DFT results

[r2SCAN+rVV10] Cs2K3Mg4F13 in I4/mmm, tetragonal: atomic volume = 14.2 Å^3/atom
[rMS-RPBEl] Ti2Ni7 in Fmmm, orthorhombic: calculated band gap Eg = 0.00 eV
[r2SCAN] Gd2Mo3O12 in Pba2, neutral Mo vacancy, site 4c at 0.01 0.21 0.38, Mo-rich: defect formation energy without geometry optimisation = 18.00 eV, variation of the total magnetic moment = 2 μ_B
[PBEsol] CaLa2CoO6 in R-3: elastic constant C13 = 93.73 GPa, elastic constant C33 = 233.0 GPa, elastic constant C44 = 41.07 GPa, highest spin moment of any atom = 0.763 μ_B, Poisson's ratio (Voigt–Reuss–Hill average) = 0.349, longitudinal sound speed in the polycrystalline material = 5.669 km/s